crystal & space group & theory & result \\
\hline
monoclinic RbPaOSe$_2$ & P2$_1$/m & r²SCAN+rVV10 & hole mass (at 12° from the normal to the ab plane) 3.5 m_e; hole mass (along b) 4.3 m_e; hole mass (at 12° from a) 8.7 m_e \\
triclinic C$_{13}$H$_{12}$O$_2$ & P-1 & r²SCAN+rVV10 & hole mass (at 17° from [101]) 0.83 m_e; hole mass (at 6° from b) 2.5 m_e; hole mass (at 20° from [10−1]) 10 m_e \\
monoclinic NaHgMnCl$_5$ & C2/c & r²SCAN+U+rVV10 & hole mass (at 5° from c) 2.3 m_e; hole mass (along b) 8.0 m_e; hole mass (at 5° from the normal to the bc plane) 11 m_e \\
Ni(IO3)2 & P21 & r²SCAN & hole mass (at 4° from the normal to the bc plane) 14 m_e; hole mass (along b) 16 m_e; hole mass (at 4° from c) 46 m_e \\
C10H11N3O2 & P-1 & r²SCAN+rVV10 & hole mass (at 6° from [10−1]) 1.7 m_e; hole mass (at 17° from [101]) 3.4 m_e; hole mass (at 3° from the normal to the ac plane) 34 m_e \\
tetragonal Be(H$_2$PO$_2$)$_2$ & P4$_1$2$_1$2 & r²SCAN+rVV10 & hole mass (in the ab plane) 10 m_e; hole mass (along c) 1.6 m_e \\
triclinic Sc(NH$_3$)Br$_3$ & P-1 & r²SCAN+rVV10 & hole mass (at 5° from a) 0.61 m_e; hole mass (at 7° from [01−1]) 2.9 m_e; hole mass (at 13° from [1−1−1]) 23 m_e \\
1:2 ordered perovskite Ba$_3$CaNb$_2$O$_9$ & - & r²SCAN & hole mass (in the ab plane) 2.3 m_e; hole mass (along c) 2.7 m_e \\
C14H15NO2 & Aea2 & r²SCAN+rVV10 & hole mass (along a) 40 m_e \\
monoclinic Bi$_3$AuO$_6$ & P2/m & r²SCAN & hole mass (at 4° from c) 1.2 m_e; hole mass (along b) 2.9 m_e; hole mass (at 4° from the normal to the bc plane) 3.0 m_e \\
I-Cu$_2$WS$_4$ & - & r²SCAN+rVV10 & hole mass (in the ab plane) 1.1 m_e; hole mass (along c) 1.7 m_e \\
monoclinic LaMo$_2$SbO$_9$ & C2/c & r²SCAN & hole mass (at 18° from c) 5.1 m_e; hole mass (at 18° from the normal to the bc plane) 16 m_e; hole mass (along b) 19 m_e \\
Na2AlCrO4 & P2/m & r²SCAN+U & hole mass (along b) 2.0 m_e; hole mass (at 8° from [101]) 5.1 m_e; hole mass (at 3° from [10−1]) 22 m_e \\
C4H10NO5P & P-1 & r²SCAN+rVV10 & hole mass (at 11° from [110]) 19 m_e; hole mass (at 10° from [1−10]) 27 m_e; hole mass (at 7° from c) 37 m_e \\
Ba2MgTe3 & Pnma & r²SCAN+rVV10 & hole mass (along c) 0.66 m_e; hole mass (along a) 0.90 m_e; hole mass (along b) 2.2 m_e \\
trigonal Cs$_2$LiCrI$_6$ & P-3m1 & r²SCAN+U+rVV10 & hole mass (in the ab plane) 0.84 m_e; hole mass (along c) 1.6 m_e \\
Cd1 Cs1 Gd1 O3 & Cmcm, No. 63 & r²SCAN & hole mass (along c) 2.9 m_e; hole mass (along a) 3.0 m_e \\
triclinic TlAsClF$_3$ & P-1 & r²SCAN & hole mass (at 7° from [10−1]) 2.3 m_e; hole mass (at 33° from [1−10]) 4.8 m_e; hole mass (at 13° from the normal to the ac plane) 6.0 m_e \\
monoclinic Li$_2$Ni$_2$PdO$_6$ & C2/m & r²SCAN+U & hole mass (along b) 2.9 m_e; hole mass (at 15° from [10−1]) 3.1 m_e; hole mass (at 15° from [101]) 5.9 m_e \\
LiSrScCl6 & P-31c & r²SCAN+rVV10 & hole mass (in the ab plane) 16 m_e; hole mass (along c) 2.2 m_e \\
tetragonal Sr$_2$CuO$_2$Br$_2$ & I4/mmm & r²SCAN+rVV10 & hole mass (in the ab plane) 0.39 m_e \\
tetragonal Rb$_3$SeF$_7$ & P4/mbm & r²SCAN & hole mass (in the ab plane) 20 m_e; hole mass (along c) 8.9 m_e \\
monoclinic RbAgMoO$_4$ & P2$_1$/m & r²SCAN & hole mass (along a) 3.5 m_e; hole mass (along b) 17 m_e \\
C8H14CdO12 & P-1 & r²SCAN+rVV10 & hole mass (at 18° from a) 5.0 m_e; hole mass (at 3° from [101]) 10 m_e; hole mass (at 3° from the normal to the ac plane) 31 m_e \\